Computed values

La6SbBi5 (C2/m) by PET-OMat-S (machine-learned potential) => bulk modulus K 47 GPa
SiP (P42/m) by DFT-r2SCAN => bulk modulus K 35 GPa
Zn2Ir4Sr3 (C2/m) by DFT-r2SCAN => bulk modulus K 90 GPa
gallium phosphide by revPBE => bulk modulus K 73 GPa; vs measured: bulk modulus = 88.7 GPa (zincblende)
FeBa2Ge2O7 (P-42_1m) by DFT-r2SCAN => bulk modulus K 81 GPa
In2SrP2 (P6_3/mmc) by r²SCAN+rVV10 => bulk modulus K 59 GPa
Hf3GeO8 (I-42m) by SevenNet-l3i5+D3(BJ) (machine-learned potential) => bulk modulus K 217 GPa
MnTiTe2 (P-3m1) by DFT-r2SCAN => bulk modulus K 56 GPa
FePdS2 (P-6m2), on the lattice of VPdS2 by DFT-r2SCAN => bulk modulus K 91 GPa
Ru5MgSc6 (Immm) by DFT-r2SCAN => bulk modulus K 128 GPa
rock-salt PbTe (Fm-3m) by r²SCAN+rVV10 => bulk modulus K 45 GPa; vs measured: bulk modulus = 40.85 GPa (rock salt, single crystal, from stiffness constants)
C8H8BrNO2 (P2_1) by r²SCAN+rVV10 => bulk modulus K 12 GPa